Crystal	Symmetry	Theory	Result
IrAgIn4	#140	r²SCAN	unscreened plasma energy of free electrons 4.83 eV; least unscreened plasma energy over polarisations 4.06 eV; lowest plasmon 12.09 eV; plasmonic quality −ε1/ε2 at 633 nm 0.43; sunlight absorbed by an opaque piece 35 %; daylight through a 10 nm film 32 %
NbPd2	#71	r²SCAN	elastic constant (C44) 124 GPa; elastic constant (C55) 51.7 GPa; elastic constant (C66) 114 GPa
NaCu2F8	#12	r²SCAN	magnetisation 0.082 T; spin polarisation at Fermi level -94 %
Zr2As2SeS	#44	r²SCAN	sunlight absorbed by an opaque piece 55 %; daylight through a 10 nm film 29 %; width of hyperbolic range 0.24 eV; mean interband ε2 from 800 to 2500 nm 11